DFT results

## ZnSeO3 (zinc selenite) in P2_1/c
a learned potential, harmonic, on a structure that the potential relaxed and DFT didn't results
MLIP ratio of the top to the bottom of the first phonon gap (1 if gapless): 1.02
zero-point energy from a machine-learned potential: 67.7 meV/atom
harmonic lattice entropy at 298 K from ML force field phonons: 108.0 J/(mol K)
expt.: ZnSeO3 (phase not stated): standard entropy = 23.5 cal/(mol K) (298 K)